CsO3Cl [R3m]; GGA-PBEsol; C33 17.95 GPa; C44 8.52 GPa; νH 0.273; longitudinal acoustic velocity (polycrystalline average) 2.724 km/s; speed of sound (shear waves, polycrystal) 1.523 km/s; elastic-constant Debye temperature TD 188.3 K
ordered CuIn0.5Ga1.5 [P-4m2]; r2SCAN meta-GGA; unscreened plasma frequency 8.35 eV; root-mean-square Fermi velocity 12.4 ×10⁵ m/s; ρ0 × λ 9.08 ×10⁻¹⁶ Ω m²; lowest Drude plasma frequency 8.19 eV; plasma frequency along the direction where it is highest 8.42 eV; ρ × λ (best axis) 8.95 ×10⁻¹⁶ Ω m²
C30H28CuN8O6S2(010) [P-1], outermost layer S, subsurface C, N, H (out of H2N), Cu, C, HN (out of H2N) and C and, on the other side, outermost layer H (out of H2N), subsurface C, HN (out of H2N), C, C, H, C, C, HO2, C, H, N, C, N, C2H3O, C, C2H2, C, H, H, 2 H and 2 C; r2SCAN+rVV10; energy of occupied surface states above the valence band maximum 0.25 eV; unoccupied surface-state position below the conduction band edge 0.70 eV; mean direction-averaged surface stress (tensile positive) 0.1 N/m
rhombohedral arsenic(0001) grown on tetragonal AlGaAs2(100) [zincblende (110)]; r2SCAN+rVV10; shortest interfacial contact distance 2.52 Å; interfacial dipole 0.03 eV
ZnFeSiO4·H2O [Cc]; HSE06 hybrid DFT; computed direct band gap 2.97 eV
Ti2V5W5 [P3m1], W_Ti× (14-fold site), simulation box of 36 atoms; r2SCAN meta-GGA; avg. 1NN radial relaxation around the defect (+ outward, − inward) -0.004 Å; maximum host-atom displacement 0.030 Å
Cs2HgUCl6 [P21/m]; r2SCAN+rVV10; magnetic moment on the uranium atom 1.87 μB
BaCeW2N6 [Amm2]; r2SCAN meta-GGA; E_above_hull 0.0 meV per atom; cohesive energy 6.11 eV atom⁻¹; density ρ 8.61 g/cm³; energy of formation including the spin-orbit interaction -1.028 eV atom⁻¹
hexagonal ruthenium(10-10) grown on cubic cobalt aluminide (110); r2SCAN+rVV10; work of interfacial separation 4.60 J/m²; shortest interfacial contact distance 2.34 Å; work function difference (Ru minus CoAl) -0.145 eV
LiBC [F-43m]; r2SCAN meta-GGA; net magnetization 0.00 μB per atom
GaMo3O6 [P1]; r2SCAN meta-GGA; largest local moment 0.55 μB; volume magnetization μ0M 0.00 T
Mg5In2 [Ibam]; r2SCAN meta-GGA; ħω_p,a 5.2 eV; ωp (E ∥ b) 5.6 eV; plasma energy along the c axis 5.1 eV
La7Se10 [Cc]; r2SCAN meta-GGA; ΔEf -2.32 eV atom⁻¹
InGaTe [P3m1]; r2SCAN+rVV10; volume per atom 26.8 Å3/atom
InAsS4 [P2/m]; r2SCAN+rVV10; density ρ 4.14 g/cm³; E_compound − E_competing phases 208 meV per atom; cohesive energy 3.19 eV atom⁻¹
La2AuAl7 [P-4m2]; r2SCAN meta-GGA; N(EF) including spin-orbit coupling 0.24 per eV per atom
Ba3SrNb2O9 [P6_3/mmc]; r2SCAN meta-GGA; r2SCAN-calculated gap in the absence of spin-orbit effects 3.94 eV
NaAg4F7 [P1]; HSE06 hybrid DFT; largest absolute integrated magnetization in any Ag atomic sphere 0.58 μB; largest absolute integrated magnetization in any F atomic sphere 0.10 μB
HfNb2S6 [P-31m]; r2SCAN+D3(BJ); volume per atom 20.1 Å3/atom
Cs2MoOBr5 [I4mm], S_O, 1-in-4 replacement; r2SCAN meta-GGA; ΔE_sub 2.27 eV
6H-Ba3Cr2MoO9; r2SCAN+U; Ba root mean square displacement (1D RMSD) at 298 K 0.075 Å; Cr root mean square displacement (1D RMSD) at 298 K 0.057 Å; Mo root mean square displacement (1D RMSD) at 298 K 0.052 Å; O root mean square displacement (1D RMSD) at 298 K 0.077 Å
TlFe(SeO4)2 [R-3]; r2SCAN+U; average Bader volume per Tl atom 31.4 Å^3; average Bader volume per Fe atom 7.5 Å^3; average Bader volume per Se atom 8.2 Å^3; average Bader volume per O atom 15.6 Å^3
calcium stannate/PbSn0.25Ti0.75O3 heterojunction, strained to SrTiO3 (001); a dielectric-dependent hybrid+SOC (remark: this method failed a lab check: barrier for electrons); conduction-band edge of PbSn0.25Ti0.75O3 above that of CaSnO3 -0.799 eV
Ir7Sn [Fm-3m]; RPA@r2SCAN; ΔEf -0.03 eV atom⁻¹